Computed values

Crystal	Symmetry	Case	Method	Frequency at which the normalised accumulated lattice thermal conductivity for 100 nm crystallites reaches 50% [cm^-1]	Frequency at which the normalised accumulated lattice thermal conductivity for 100 nm crystallites reaches 90% [cm^-1]
RbY2CuS4	Cmcm	at 300 K	r2SCAN	60	131